r²SCAN gives CePu3P4 (cerium plutonium phosphide) (space group Cmmm) a formation energy of -1.58 eV per atom.

AM05 predicts that Ba6Bi3Se2 (space group I4/mmm) (remark: doubtful: it includes the strain energy of another functional's geometry) has a formation energy of -1.13 eV per atom.

r²SCAN predicts that a random alloy of La0.625Y0.375ScO3 (space group Pnma) has a formation energy of -3.83 eV per atom.

r²SCAN gives La3Au2Sn4 intermetallic (space group C2/m) a formation energy of -0.86 eV per atom.